Simulation summary

When BaPdWO6 (barium palladium tungsten oxide) (space group No. 149) is calculated with r²SCAN, the electron density-of-states effective mass is 6.3 m₀, the conduction band effective density of states N_c at 300 K is 4e+20 cm⁻³, the energy of the next conduction band above the lowest one is 0.29 eV, the hole effective mass is 1.7 m₀, the DOS effective mass m*_DOS (holes) is 2.7 m₀ and the valence-band effective DOS at 300 K is 1.1e+20 cm⁻³.
When CoSb2S2O4F12 (space group No. 2) is calculated with r²SCAN+U+rVV10, the electron density-of-states effective mass is 8.3 m₀, the conduction band effective density of states N_c at 300 K is 6e+20 cm⁻³, the CB1–CB2 separation within the CBM spin channel is 0.05 eV, the absolute energy difference between the majority- and minority-spin conduction band edges is 0.01 eV, the DOS effective mass m*_DOS (holes) is 19 m₀ and the valence-band effective DOS at 300 K is 2e+21 cm⁻³.
We ran r²SCAN+rVV10 on Fr2NaDyI6 (francium sodium dysprosium iodide) (space group No. 225) and found that its electron density-of-states effective mass is 4.3 m₀, its conduction band effective density of states N_c at 300 K is 2.2e+20 cm⁻³, its energy of the next conduction band above the lowest one is 0.00 eV, its hole effective mass is 1.3 m₀, its DOS effective mass m*_DOS (holes) is 5.4 m₀ and its valence-band effective DOS at 300 K is 3.1e+20 cm⁻³.
We ran r²SCAN+U on 2H-AgCoO2 (space group No. 194) and found that its electron density-of-states effective mass is 2.3 m₀, its conduction band effective density of states N_c at 300 K is 9e+19 cm⁻³, its energy of the next conduction band above the lowest one is 0.72 eV, its hole effective mass is 3.5 m₀, its DOS effective mass m*_DOS (holes) is 17 m₀ and its valence-band effective DOS at 300 K is 1.8e+21 cm⁻³.
We ran r²SCAN on CaPdF5 (calcium palladium fluoride) (space group No. 71) and found that its electron density-of-states effective mass is 3.0 m₀, its conduction band effective density of states N_c at 300 K is 1.3e+20 cm⁻³, its CB1–CB2 separation within the CBM spin channel is 0.27 eV, its hole effective mass is 0.42 m₀, its DOS effective mass m*_DOS (holes) is 3.6 m₀ and its valence-band effective DOS at 300 K is 1.7e+20 cm⁻³.
We ran r²SCAN on K3VO2(SO4)2 (space group No. 4) and found that its electron density-of-states effective mass is 36 m₀, its conduction band effective density of states N_c at 300 K is 5.4e+21 cm⁻³, its energy of the next conduction band above the lowest one is 0.00 eV, its DOS effective mass m*_DOS (holes) is 28 m₀, its valence-band effective DOS at 300 K is 3.6e+21 cm⁻³ and its energy separation ΔE to the next valence band is 0.00 eV.
We ran r²SCAN on Li4SnRuO6 (lithium tin ruthenium oxide) (space group No. 5) and found that its electron density-of-states effective mass is 8.3 m₀, its conduction band effective density of states N_c at 300 K is 6e+20 cm⁻³, its CB1–CB2 separation within the CBM spin channel is 0.13 eV, its absolute energy difference between the majority- and minority-spin conduction band edges is 1.98 eV, its hole effective mass is 6.4 m₀ and its DOS effective mass m*_DOS (holes) is 6.8 m₀.
When Na3As (sodium arsenide) (space group No. 225) is calculated with r²SCAN, the electron density-of-states effective mass is 0.097 m₀, the conduction band effective density of states N_c at 300 K is 7.6e+17 cm⁻³, the energy of the next conduction band above the lowest one is 4.18 eV, the hole effective mass is 1.1 m₀, the DOS effective mass m*_DOS (holes) is 5.0 m₀ and the valence-band effective DOS at 300 K is 2.8e+20 cm⁻³.
When AuV3O9 (space group C2/c) is calculated with r²SCAN, the electron density-of-states effective mass is 1.8 m₀, the conduction band effective density of states N_c at 300 K is 6e+19 cm⁻³, the energy of the next conduction band above the lowest one is 0.36 eV, the hole effective mass is 2.2 m₀, the DOS effective mass m*_DOS (holes) is 8.0 m₀ and the valence-band effective DOS at 300 K is 5.7e+20 cm⁻³.
When Na3SbS3 (space group No. 198) is calculated with r²SCAN, the electron density-of-states effective mass is 4.8 m₀, the conduction band effective density of states N_c at 300 K is 2.7e+20 cm⁻³, the energy of the next conduction band above the lowest one is 0.00 eV, the hole effective mass is 6.4 m₀, the DOS effective mass m*_DOS (holes) is 17 m₀ and the valence-band effective DOS at 300 K is 1.8e+21 cm⁻³.
When C12H22N2O3S (space group No. 7) is calculated with r²SCAN+rVV10, the electron density-of-states effective mass is 26 m₀, the conduction band effective density of states N_c at 300 K is 3.4e+21 cm⁻³, the energy of the next conduction band above the lowest one is 0.00 eV, the hole effective mass is 22 m₀, the DOS effective mass m*_DOS (holes) is 12 m₀ and the valence-band effective DOS at 300 K is 1e+21 cm⁻³.
We ran r²SCAN+rVV10 on CsYMgSe3 (cesium yttrium magnesium selenide) (space group No. 63) and found that its electron density-of-states effective mass is 1.3 m₀, its conduction band effective density of states N_c at 300 K is 3.6e+19 cm⁻³, its energy of the next conduction band above the lowest one is 0.22 eV, its hole effective mass is 1.3 m₀, its DOS effective mass m*_DOS (holes) is 2.0 m₀ and its valence-band effective DOS at 300 K is 6.9e+19 cm⁻³.